First-principles data

Calculations on Co2NiGa2 (Cmcm) with r2SCAN meta-GGA yield a volume of 11.7 Å³/atom.